According to DFT-r2SCAN, Pr2Ni2Sn (space group Immm) has a Pr 5d orbital occupancy per atom of 2.3, a centre of gravity of the occupied Pr 5d states with respect to the Fermi energy of -2.16 eV, a Ni 3d orbital occupancy per atom of 8.9, a centre of gravity of the occupied Ni 3d states with respect to the Fermi energy of -1.73 eV, a Sn 5s orbital occupancy per atom of 1.4 and a centre of gravity of the occupied Sn 5s states with respect to the Fermi energy of -7.82 eV.
According to DFT-r2SCAN, Sc5AuIn4 (space group P4/mmm) has an In 5p orbital occupancy per atom of 2.5 and a centre of gravity of the occupied In 5p states with respect to the Fermi energy of -2.55 eV.
At the DFT-r2SCAN level, Hf2Ru3Sn (space group P4/mmm) shows a Sn 5p orbital occupancy per atom of 2.6 and a centre of gravity of the occupied Sn 5p states with respect to the Fermi energy of -4.80 eV.
At the DFT-r2SCAN level, Ta2NbMo8 (space group C2/m) shows a Ta 5d orbital occupancy per atom of 3.9, a centre of gravity of the occupied Ta 5d states with respect to the Fermi energy of -2.36 eV, a Nb 4d orbital occupancy per atom of 4.2, a centre of gravity of the occupied Nb 4d states with respect to the Fermi energy of -2.43 eV, a Mo 4d orbital occupancy per atom of 5.2 and a centre of gravity of the occupied Mo 4d states with respect to the Fermi energy of -2.56 eV.
According to DFT-r2SCAN, SrMg9Ga3 (space group C2/m) has a Ga 4s orbital occupancy per atom of 1.6, a centre of gravity of the occupied Ga 4s states with respect to the Fermi energy of -6.20 eV, a Ga 4p orbital occupancy per atom of 3.4 and a centre of gravity of the occupied Ga 4p states with respect to the Fermi energy of -2.68 eV.
At the r2SCAN+rVV10 level, HgGaSCl (space group P3m1) shows a Hg 5d orbital occupancy per atom of 10, a centroid of the occupied Hg 5d PDOS (E_VBM = 0) of -5.10 eV, a Ga 4s orbital occupancy per atom of 0.9, a centroid of the occupied Ga 4s PDOS (E_VBM = 0) of -8.99 eV, a Ga 4p orbital occupancy per atom of 1.6 and a S 3p orbital occupancy per atom of 4.5.
According to DFT-r2SCAN, AgAu2Bi2 (space group P4/mbm) has a Bi 6p orbital occupancy per atom of 3.3 and a centre of gravity of the occupied Bi 6p states with respect to the Fermi energy of -3.35 eV.
According to r2SCAN+rVV10, FrBrCl2 (space group R-3m) has a Br 4p orbital occupancy per atom of 4.9, a centroid of the occupied Br 4p PDOS (E_VBM = 0) of -2.01 eV, a Cl 3p orbital occupancy per atom of 5.4 and a centroid of the occupied Cl 3p PDOS (E_VBM = 0) of -1.55 eV.
At the DFT-r2SCAN level, LaAgAl (space group Imm2) shows an Al 3p orbital occupancy per atom of 2.3 and a centre of gravity of the occupied Al 3p states with respect to the Fermi energy of -1.86 eV.
According to DFT-r2SCAN, Y11Ir4In9 (space group Cmmm) has an Y 4d orbital occupancy per atom of 2.1, a centre of gravity of the occupied Y 4d states with respect to the Fermi energy of -2.19 eV, an Ir 5d orbital occupancy per atom of 8.1, a centre of gravity of the occupied Ir 5d states with respect to the Fermi energy of -2.42 eV, an In 5s orbital occupancy per atom of 1.1 and a centre of gravity of the occupied In 5s states with respect to the Fermi energy of -5.85 eV.
According to DFT-r2SCAN, Rh6SnSb (space group Fm-3m) has a Rh 4d orbital occupancy per atom of 8.3, a centre of gravity of the occupied Rh 4d states with respect to the Fermi energy of -2.43 eV, a Sn 5s orbital occupancy per atom of 1.3, a centre of gravity of the occupied Sn 5s states with respect to the Fermi energy of -8.41 eV, a Sn 5p orbital occupancy per atom of 2.6 and a centre of gravity of the occupied Sn 5p states with respect to the Fermi energy of -4.19 eV.
According to r2SCAN+rVV10, C7H9Cl3GaN (space group P-1) has a N 2p orbital occupancy per atom of 3.3, a centroid of the occupied N 2p PDOS (E_VBM = 0) of -4.49 eV, a H 1s orbital occupancy per atom of 0.7, a centroid of the occupied H 1s PDOS (E_VBM = 0) of -4.73 eV, a Ga 4s orbital occupancy per atom of 0.8 and a centroid of the occupied Ga 4s PDOS (E_VBM = 0) of -7.79 eV.
At the DFT-r2SCAN level, Mg4SnBi (space group C2/c) shows a Sn 5s orbital occupancy per atom of 1.7, a centre of gravity of the occupied Sn 5s states with respect to the Fermi energy of -8.10 eV, a Sn 5p orbital occupancy per atom of 4.4, a centre of gravity of the occupied Sn 5p states with respect to the Fermi energy of -2.83 eV, a Bi 6s orbital occupancy per atom of 1.9 and a centre of gravity of the occupied Bi 6s states with respect to the Fermi energy of -11.64 eV.
At the DFT-r2SCAN level, Ti2MnIr2AuGa2 (space group Pmm2) shows a Ti 3d orbital occupancy per atom of 2.9, a centre of gravity of the occupied Ti 3d states with respect to the Fermi energy of -2.48 eV, a Mn 3d orbital occupancy per atom of 5.7, a centre of gravity of the occupied Mn 3d states with respect to the Fermi energy of -2.69 eV, an Ir 5d orbital occupancy per atom of 8.1 and a centre of gravity of the occupied Ir 5d states with respect to the Fermi energy of -3.31 eV.
At the DFT-r2SCAN level, Gd2VO4(PO4) (space group I-4m2) shows a P 3p orbital occupancy per atom of 1.0, a centroid of the occupied P 3p PDOS (E_VBM = 0) of -4.77 eV, an O 2p orbital occupancy per atom of 4.9 and a centroid of the occupied O 2p PDOS (E_VBM = 0) of -2.28 eV.
At the r2SCAN+rVV10 level, Zn3AsIBr2 (space group Pm) shows a Zn 3d orbital occupancy per atom of 10, a centroid of the occupied Zn 3d PDOS (E_VBM = 0) of -6.82 eV, an As 4s orbital occupancy per atom of 1.8, a centroid of the occupied As 4s PDOS (E_VBM = 0) of -10.46 eV, an As 4p orbital occupancy per atom of 4.6 and a centroid of the occupied As 4p PDOS (E_VBM = 0) of -1.96 eV.
At the DFT-r2SCAN level, PdPt6B3 (space group P1) shows a Pd 4d orbital occupancy per atom of 9.3, a centre of gravity of the occupied Pd 4d states with respect to the Fermi energy of -2.54 eV, a Pt 5d orbital occupancy per atom of 8.9, a centre of gravity of the occupied Pt 5d states with respect to the Fermi energy of -3.85 eV, a B 2p orbital occupancy per atom of 2.4 and a centre of gravity of the occupied B 2p states with respect to the Fermi energy of -5.47 eV.
At the DFT-r2SCAN level, Zr3P2 (space group Pnma) shows a Zr 4d orbital occupancy per atom of 3.1, a centre of gravity of the occupied Zr 4d states with respect to the Fermi energy of -2.44 eV, a P 3p orbital occupancy per atom of 3.8 and a centre of gravity of the occupied P 3p states with respect to the Fermi energy of -3.99 eV.
According to DFT-r2SCAN, SrPt2S4 (space group P21/m) has a Pt 5d orbital occupancy per atom of 8.7, a centroid of the occupied Pt 5d PDOS (E_VBM = 0) of -2.72 eV, a S 3p orbital occupancy per atom of 4.6 and a centroid of the occupied S 3p PDOS (E_VBM = 0) of -3.59 eV.
At the r2SCAN+U+rVV10 level, Ti2IBr3 (space group Pmn21) shows a Ti 3d orbital occupancy per atom of 2.7, a centroid of the occupied Ti 3d PDOS (E_VBM = 0) of -1.13 eV, an I 5p orbital occupancy per atom of 5.4, a centroid of the occupied I 5p PDOS (E_VBM = 0) of -2.94 eV, a Br 4p orbital occupancy per atom of 5.5 and a centroid of the occupied Br 4p PDOS (E_VBM = 0) of -3.79 eV.
According to DFT-r2SCAN, Ti4NbRh3 (space group P4/mmm) has a Ti 3d orbital occupancy per atom of 2.8, a centre of gravity of the occupied Ti 3d states with respect to the Fermi energy of -2.33 eV, a Nb 4d orbital occupancy per atom of 4.5, a centre of gravity of the occupied Nb 4d states with respect to the Fermi energy of -1.74 eV, a Rh 4d orbital occupancy per atom of 8.3 and a centre of gravity of the occupied Rh 4d states with respect to the Fermi energy of -3.52 eV.
At the DFT-r2SCAN level, Y2Fe2B2CN (space group P4mm) shows an Y 4d orbital occupancy per atom of 1.7, a centre of gravity of the occupied Y 4d states with respect to the Fermi energy of -3.32 eV, a Fe 3d orbital occupancy per atom of 6.7, a centre of gravity of the occupied Fe 3d states with respect to the Fermi energy of -2.23 eV, a B 2p orbital occupancy per atom of 2.4 and a centre of gravity of the occupied B 2p states with respect to the Fermi energy of -4.12 eV.
According to DFT-r2SCAN, K2EuP4O12 (space group I-4) has a P 3p orbital occupancy per atom of 0.8, a centroid of the occupied P 3p PDOS (E_VBM = 0) of -9.38 eV, an O 2p orbital occupancy per atom of 4.6 and a centroid of the occupied O 2p PDOS (E_VBM = 0) of -7.72 eV.
At the r2SCAN+rVV10 level, Ba8RhPd2 (space group C2/m) shows a Ba 5p orbital occupancy per atom of 6.0, a centre of gravity of the occupied Ba 5p states with respect to the Fermi energy of -14.28 eV, a Rh 4d orbital occupancy per atom of 9.1, a centre of gravity of the occupied Rh 4d states with respect to the Fermi energy of -2.02 eV, a Pd 4d orbital occupancy per atom of 9.7 and a centre of gravity of the occupied Pd 4d states with respect to the Fermi energy of -2.66 eV.
According to DFT-r2SCAN, Li3Sr3Ni4N4 (space group Immm) has a Ni 3d orbital occupancy per atom of 8.7, a centre of gravity of the occupied Ni 3d states with respect to the Fermi energy of -2.40 eV, a N 2p orbital occupancy per atom of 4.6 and a centre of gravity of the occupied N 2p states with respect to the Fermi energy of -4.52 eV.
According to DFT-r2SCAN, La2TaIr3 (space group R-3m) has an Ir 5d orbital occupancy per atom of 7.9 and a centre of gravity of the occupied Ir 5d states with respect to the Fermi energy of -2.87 eV.
At the DFT-r2SCAN level, Pu2O2S (space group P-3m1) shows a S 3p orbital occupancy per atom of 4.5 and a centroid of the occupied S 3p PDOS (E_VBM = 0) of -3.71 eV.
According to DFT-r2SCAN, LaAm3N4 (space group Cmmm) has an Am 5f orbital occupancy per atom of 6.3, a centre of gravity of the occupied Am 5f states with respect to the Fermi energy of -0.78 eV, a N 2p orbital occupancy per atom of 3.9 and a centre of gravity of the occupied N 2p states with respect to the Fermi energy of -2.54 eV.
According to DFT-r2SCAN, La3AgAl3Si2 (space group P-62m) has an Al 3p orbital occupancy per atom of 2.1, a centre of gravity of the occupied Al 3p states with respect to the Fermi energy of -2.87 eV, a Si 3p orbital occupancy per atom of 2.8 and a centre of gravity of the occupied Si 3p states with respect to the Fermi energy of -2.38 eV.
According to DFT-r2SCAN, RhPt2Zn (space group Cmmm) has a Rh 4d orbital occupancy per atom of 8.3, a centre of gravity of the occupied Rh 4d states with respect to the Fermi energy of -2.66 eV, a Pt 5d orbital occupancy per atom of 9.0, a centre of gravity of the occupied Pt 5d states with respect to the Fermi energy of -3.58 eV, a Zn 3d orbital occupancy per atom of 10 and a centre of gravity of the occupied Zn 3d states with respect to the Fermi energy of -7.35 eV.
At the r2SCAN+rVV10 level, Zn2P2S6 (space group R-3) shows a Zn 3d orbital occupancy per atom of 10, a centroid of the occupied Zn 3d PDOS (E_VBM = 0) of -6.29 eV, a P 3p orbital occupancy per atom of 2.9, a S 3p orbital occupancy per atom of 4.7 and a centroid of the occupied S 3p PDOS (E_VBM = 0) of -2.79 eV.
According to DFT-r2SCAN, KTaV2O8 (space group Pnma) has a K 3p orbital occupancy per atom of 6.0, a centroid of the occupied K 3p PDOS (E_VBM = 0) of -10.97 eV, a Ta 5d orbital occupancy per atom of 2.3, a centroid of the occupied Ta 5d PDOS (E_VBM = 0) of -3.64 eV, a V 3d orbital occupancy per atom of 2.9 and a centroid of the occupied V 3d PDOS (E_VBM = 0) of -2.87 eV.